Simulation summary

1. amorphous B53Si47 oxynitride with 50% N: r2SCAN+rVV10 (remark: a learned potential made the glass) vibrational entropy at room temperature 1.31 k_B per atom, zero-point energy 123 meV per atom
2. a-Ta–Hf–Zr–Si–O (17.9 at.% Ta, 5.5 at.% Hf, 5.5 at.% Zr, 1.5 at.% Si and 69.7 at.% O): r2SCAN+rVV10 (remark: a learned potential made the glass) vibrational entropy at room temperature 2.38 k_B per atom, zero-point energy 72.1 meV per atom
3. a-Al–Si–O–N (22.6 at.% Al, 19.3 at.% Si, 29.7 at.% O and 28.5 at.% N): r2SCAN+rVV10 (remark: a learned potential made the glass) vibrational entropy at room temperature 1.46 k_B per atom, zero-point energy 101 meV per atom
4. a-GeSbTeSe (atomic ratio Ge:Sb:Te:Se = 7:23:24:46): r2SCAN+rVV10 (remark: a learned potential made the glass) vibrational entropy at room temperature 5.51 k_B per atom, zero-point energy 21.6 meV per atom
5. a-Nb–Ta–Ti–O (11.9 at.% Nb, 9 at.% Ta, 9 at.% Ti and 70.1 at.% O): r2SCAN+rVV10 (remark: a learned potential made the glass) vibrational entropy at room temperature 2.31 k_B per atom, zero-point energy 72.4 meV per atom
6. FeCoSiB metallic glass (atomic ratio Fe:Co:Si:B = 48:22:19:11): r2SCAN (remark: a learned potential made the glass) vibrational entropy at room temperature 3.01 k_B per atom, zero-point energy 48.0 meV per atom
7. a-Ga–Sn–O (29.9 at.% Ga, 8.4 at.% Sn and 61.7 at.% O): r2SCAN+rVV10 (remark: a learned potential made the glass) vibrational entropy at room temperature 2.30 k_B per atom, zero-point energy 70.8 meV per atom
8. a-SiN0.163 (density 2.344 g/cm³): r2SCAN+rVV10 (remark: a learned potential made the glass) vibrational entropy at room temperature 2.21 k_B per atom, zero-point energy 68.5 meV per atom
9. amorphous Zr44Ge37Hf19 oxide: r2SCAN+rVV10 (remark: a learned potential made the glass) vibrational entropy at room temperature 2.29 k_B per atom, zero-point energy 72.1 meV per atom
10. a-Hf–La–Sr–O (21.5 at.% Hf, 11.6 at.% La, 3.3 at.% Sr and 63.6 at.% O): r2SCAN+rVV10 (remark: a learned potential made the glass) vibrational entropy at room temperature 2.77 k_B per atom, zero-point energy 60.0 meV per atom
11. a-SiN:H (60 at.% Si, 19 at.% N and 21 at.% H, density 2.312 g/cm³): r2SCAN+rVV10 (remark: a learned potential made the glass) vibrational entropy at room temperature 1.70 k_B per atom, zero-point energy 110 meV per atom
12. a-SiCOH (atomic ratio Si:C:O:H = 44:26:6:24, density 2.116 g/cm³): r2SCAN+rVV10 (remark: a learned potential made the glass) vibrational entropy at room temperature 1.35 k_B per atom, zero-point energy 124 meV per atom
13. a-Al–Zn–In–O (17.2 at.% Al, 14.6 at.% Zn, 11.2 at.% In and 57.1 at.% O): r2SCAN+rVV10 (remark: a learned potential made the glass) vibrational entropy at room temperature 2.30 k_B per atom, zero-point energy 72.3 meV per atom
14. a-Hf–Al–Sc–O–N (24.6 at.% Hf, 10.2 at.% Al, 6.1 at.% Sc, 29.5 at.% O and 29.5 at.% N): r2SCAN+rVV10 (remark: a learned potential made the glass) vibrational entropy at room temperature 2.25 k_B per atom, zero-point energy 73.2 meV per atom
15. a-Al–Zr–O–N (32.3 at.% Al, 10.2 at.% Zr, 34.5 at.% O and 23 at.% N): r2SCAN+rVV10 (remark: a learned potential made the glass) vibrational entropy at room temperature 1.71 k_B per atom, zero-point energy 86.2 meV per atom
16. a-Si–B–O–N (30.8 at.% Si, 6.3 at.% B, 46.5 at.% O and 16.4 at.% N): r2SCAN+rVV10 (remark: a learned potential made the glass) vibrational entropy at room temperature 1.47 k_B per atom, zero-point energy 111 meV per atom
17. a-Nb–Hf–Zr–O (12.2 at.% Nb, 10.3 at.% Hf, 8.8 at.% Zr and 68.7 at.% O): r2SCAN+rVV10 (remark: a learned potential made the glass) vibrational entropy at room temperature 2.31 k_B per atom, zero-point energy 70.1 meV per atom
18. amorphous Hf41Zr32Al27 oxide: r2SCAN+rVV10 (remark: a learned potential made the glass) vibrational entropy at room temperature 2.15 k_B per atom, zero-point energy 73.5 meV per atom
19. amorphous Ge35S35Te30: r2SCAN+rVV10 (remark: a learned potential made the glass) vibrational entropy at room temperature 4.58 k_B per atom, zero-point energy 31.7 meV per atom
20. amorphous Al50Hf50 oxide: r2SCAN+rVV10 (remark: a learned potential made the glass) vibrational entropy at room temperature 2.03 k_B per atom, zero-point energy 78.4 meV per atom
21. a-Ta–Al–O (23.1 at.% Ta, 7.7 at.% Al and 69.2 at.% O): r2SCAN+rVV10 (remark: a learned potential made the glass) vibrational entropy at room temperature 2.30 k_B per atom, zero-point energy 75.9 meV per atom
22. a-AsTeSe (atomic ratio As:Te:Se = 26:50:24): r2SCAN+rVV10 (remark: a learned potential made the glass) vibrational entropy at room temperature 5.65 k_B per atom, zero-point energy 20.9 meV per atom
23. a-Al–B–O (29.6 at.% Al, 10.4 at.% B and 60 at.% O): r2SCAN+rVV10 (remark: a learned potential made the glass) vibrational entropy at room temperature 1.49 k_B per atom, zero-point energy 102 meV per atom
24. amorphous Hf53Al34Sr13 oxynitride with 46% N: r2SCAN+rVV10 (remark: a learned potential made the glass) vibrational entropy at room temperature 2.32 k_B per atom, zero-point energy 73.2 meV per atom